First-principles data

When monoclinic Sc2Ni2Ga3 (C2/m, #12) is calculated with r2SCAN, the zz component of the Sc electric-field-gradient tensor in its principal axis system is -1.80 ×10²¹ V/m², the asymmetry parameter η of the Sc EFG tensor is 0.30, the Sc quadrupolar coupling constant C_Q (absolute value) is 9.57 MHz, the highest-frequency Sc NQR line is 2.03 MHz, the zz component of the Ni electric-field-gradient tensor in its principal axis system is 2.35 ×10²¹ V/m² and the asymmetry parameter η of the Ni EFG tensor is 0.53. We ran r2SCAN on BaMg3 (Cmcm) and found that its width of the energy range where the principal components of Re ε differ in sign is 0.00 eV and its avg. Im ε_inter for λ from 800 to 2500 nm is 43. When cubic ScAgZnAl (F-43m, #216) is calculated with BEEF-vdW, the near-Fermi-level density of states (DOS, window half-width ≈ 0.2 eV) is 0.316 states/eV per atom, the mean magnitude of the group velocity on the Fermi surface is 7.603 10⁵ m/s, the free-carrier plasma energy averaged over all directions is 5.415 eV and the direction-averaged ρλ is 12.94 10⁻¹⁶ Ω m². When tetragonal AgZn2InS4 (I-42m, #121) is calculated with HSE06, the theoretical minimum vertical gap between the valence and conduction bands is 2.18 eV, the theoretical band gap with SOC is 2.17 eV, the mass per unit volume is 4.50 g/cm^3 and the decomposition energy ΔE_d (compound minus competing phases) is 17 meV/atom. When Ag0.5In0.5ZnS2 (alloy) is measured, the optical gap is 1.95 eV (solid solution of ZnS and AgInS2). When orthorhombic Y2NiZnSi2 (Pmm2, #25) is calculated with r2SCAN, the heat of formation is -0.78 eV/atom. When tetragonal Ti2Pt (I4/mmm, #139) is calculated with BEEF-vdW, the volume is 16.2 A^3/atom. We ran r2SCAN on K2HgAcF8 (P-1) and found that its ΔE_hull is 53 meV/atom, its atomisation energy per atom is 4.00 eV/atom, its mass per unit volume is 5.25 g/cm^3 and its formation enthalpy with spin-orbit coupling is -2.943 eV/atom. We ran r2SCAN on Ni2Cu (I4/mmm) and found that its elastic constant C11 is 343 GPa, its elastic constant C12 is 90.7 GPa, its elastic constant C13 is 163 GPa, its elastic constant C33 is 258 GPa, its elastic constant C44 is 120 GPa and its elastic constant C66 is 54.5 GPa. We ran r2SCAN on Ca2Pd2Si (Fdd2) and found that its compression modulus is 69 GPa. We ran r2SCAN on orthorhombic dinickel boride (Fddd, #70) and found that its interband imaginary permittivity ε″ at 3 eV is 11 and its interband imaginary permittivity ε″ at 5 eV is 7.7. When trigonal SrLaPd2Sb2 (P-3m1, #164) is calculated with r2SCAN, the volume is 26.5 A^3/atom. When trigonal LaScPt2Si2 (P-3m1, #164) is calculated with r2SCAN, the interband imaginary permittivity ε″ at 3 eV is 12 and the interband imaginary permittivity ε″ at 5 eV is 9.6. When rhombohedral Zr8SiC3 (R-3m, #166) (pressure: 8 GPa) is calculated with PET-MAD-S 1.6 (machine-learned potential), the volume is 17.7 A^3/atom. We ran DD-r2SCANH on cubic NaMoTl2F6 (Fm-3m, #225) ((111) biaxial strain, ε = -1%) and found that its magnetic moment per atom is 0.30 μB per atom. We ran r2SCAN on the yttrium-aluminum pair (Y_Zr–Al_Si) in zircon-type ZrSiO4 and found that its ε(-/2-) − E_v is 0.46 eV. We ran r2SCAN on YPt8Ag3 (R3m) and found that its real dielectric function ε_1(633 nm) is -8.0 and its imaginary permittivity ε″ at 633 nm is 18. When monoclinic Sr2PdCmO6 (P21/c, #14) is calculated with r2SCAN, the formation enthalpy with spin-orbit coupling is -2.363 eV/atom and the DOS at the Fermi level (SOC included) is 0.41 per eV per atom. We ran r2SCAN with spin–orbit coupling on rhombohedral Li4Sn3O8 (R-3m, #166) and found that its valence-band spin splitting is 0.00 meV, its spin-splitting parameter α of the valence band is 0.00 eV Å, its spin-splitting energy ΔE (CB) is 0.00 meV and its linear spin-splitting coefficient of the conduction band is 0.00 eV Å. We ran CCSD(T) embedded in RPA+ on C migration by the vacancy mechanism in Si2N2O (orthorhombic, on N's site, paired with a vacancy of N, charge 0) (remark: this method missed its lab check) and found that its [0 0 1] migration barrier is 5.77 eV. We ran HSE06+D3(BJ) on monoclinic InGa2TeSSe (Cm, #8) and found that its theoretical VBM–CBM gap is 1.47 eV. When orthorhombic BaPdBi2 (Cmcm, #63) is calculated with r2SCAN+rVV10, the zz component of the Ba electric-field-gradient tensor in its principal axis system is 0.70 ×10²¹ V/m², the asymmetry parameter η of the Ba EFG tensor is 0.03, the Ba quadrupolar coupling constant C_Q (absolute value) is 3.98 MHz, the highest-frequency Ba NQR line is 1.99 MHz, the zz component of the Pd electric-field-gradient tensor in its principal axis system is -1.85 ×10²¹ V/m² and the asymmetry parameter η of the Pd EFG tensor is 0.06. When monoclinic Y8CuAg2 (Cm, #8) is calculated with r2SCAN, the zz component of the Cu electric-field-gradient tensor in its principal axis system is -3.57 ×10²¹ V/m², the asymmetry parameter η of the Cu EFG tensor is 0.62, the Cu quadrupolar coupling constant C_Q (absolute value) is 19.0 MHz, the highest-frequency Cu NQR line is 10.1 MHz, the zz component of the Ag electric-field-gradient tensor in its principal axis system is -2.88 ×10²¹ V/m² and the asymmetry parameter η of the Ag EFG tensor is 0.52. We ran r2SCAN on orthorhombic Y2IrSb (Amm2, #38) and found that its volume is 24.3 A^3/atom. We ran r2SCAN+rVV10 on monoclinic C12H10MnN4O10 (C2/c, #15) and found that its mean local plus induced spin moment per Mn atom is 5 Bohr magnetons.